When chalcopyrite CuBS<sub>2</sub> is calculated with r²SCAN, the high-frequency dielectric constant ε<sub>∞</sub> (r2SCAN) is 7.81. We ran r²SCAN on KSiPTe [Cc] and found that its high-frequency dielectric constant ε<sub>∞</sub> (r2SCAN) is 6.07. We ran r²SCAN on BeV2O6 [C2] and found that its high-frequency dielectric constant ε<sub>∞</sub> (r2SCAN) is 3.81. We ran r²SCAN on CaB<sub>2</sub>S<sub>4</sub> [I-4] and found that its high-frequency dielectric constant ε<sub>∞</sub> (r2SCAN) is 5.34. We ran r²SCAN on the copper tungsten oxide Cu<sub>2</sub>WO<sub>4</sub> [Fmm2] and found that its high-frequency dielectric constant ε<sub>∞</sub> (r2SCAN) is 7.55. We ran r²SCAN on PbAs<sub>2</sub>O<sub>6</sub> [P6<sub>3</sub>/mcm] and found that its high-frequency dielectric constant ε<sub>∞</sub> (r2SCAN) is 4.10. When HgS (P3121) is measured, the electronic permittivity is 7.9 (α, along c). When α-mercury(II) sulfide is calculated with r²SCAN, the high-frequency dielectric constant ε<sub>∞</sub> (r2SCAN) is 7.65. We ran r²SCAN on zircon-type lutetium orthoarsenate and found that its high-frequency dielectric constant ε<sub>∞</sub> (r2SCAN) is 3.43. We ran r²SCAN on the thallium copper sulfide TlCuS [P4/nmm] and found that its high-frequency dielectric constant ε<sub>∞</sub> (r2SCAN) is 13.28. We ran r²SCAN on caesium thorate [C2/m] and found that its high-frequency dielectric constant ε<sub>∞</sub> (r2SCAN) is 3.55. We ran r²SCAN on BaSb2O6 [P-31m] and found that its high-frequency dielectric constant ε<sub>∞</sub> (r2SCAN) is 3.24. When the lithium lutetium magnesium nitride LiLuMgN<sub>2</sub> [P3m1] is calculated with r²SCAN, the high-frequency dielectric constant ε<sub>∞</sub> (r2SCAN) is 6.11. We ran r²SCAN on La4Ti3O12 [R-3] and found that its high-frequency dielectric constant ε<sub>∞</sub> (r2SCAN) is 5.50. We ran r²SCAN on KNa2BN2 [I4/mmm] and found that its high-frequency dielectric constant ε<sub>∞</sub> (r2SCAN) is 3.00. We ran r²SCAN on bismuth thiobromide [Pnma] and found that its high-frequency dielectric constant ε<sub>∞</sub> (r2SCAN) is 7.96. When lithium tetrahydridoberyllate [P2<sub>1</sub>/c] is calculated with r²SCAN, the high-frequency dielectric constant ε<sub>∞</sub> (r2SCAN) is 2.84.